trigonal CsK₂Br₃ (P3̄m1) was studied in r2SCAN+rVV10, where its conventional cell volume (Z = 1) equals 231.7 Å³.
Within PET-OMat-S (machine-learned potential), monoclinic Pb₅Se₃Te₂ (C2/m) is found to have a unit-cell volume of 642.1 Å³ and a number of formula units Z of 2.
rhombohedral ordered Cd₀.₇₅Hg₀.₂₅Te (R3m) was studied in Stillinger-Weber (force field), where its volume of the conventional unit cell (hexagonal axes) equals 813.9 Å³ and its number of atoms in the cell equals 24.
Within r2SCAN meta-GGA, monoclinic Rb₂K₂PdO₄ (C2/m) is found to have a conventional cell volume (18 atoms) of 351.2 Å³.
Within rev-vdW-DF2, AlB2-type VB₂ (P6/mmm) is found to have a volume of the unit cell of 23.34 Å³ and a number of formula units Z of 1.
Within r2SCAN meta-GGA, rhombohedral Ti₁₅MnC₈ (R3m) is found to have a unit cell volume (hexagonal axes, Z = 3) of 949.7 Å³ and a volume per atom of 13.19 Å³.
monoclinic CaSe₂ (C2/c) was studied in GGA-PBEsol, where its volume of the conventional unit cell (12 atoms) equals 297.2 Å³.
monoclinic UTi₂O₆ (C2/m) was studied in r2SCAN+U, where its unit-cell volume (Z = 2) equals 226.4 Å³.